Calculated properties

r²SCAN gives BC2U2 (I4/mmm) an energy of the lowest non-ferromagnetic order relative to the ferromagnetic state of -36 meV per magnetic atom. r2SCAN+rVV10 gives BaMnCuP2 (I-4m2) an energy of the lowest non-ferromagnetic order relative to the ferromagnetic state of 46 meV per magnetic atom.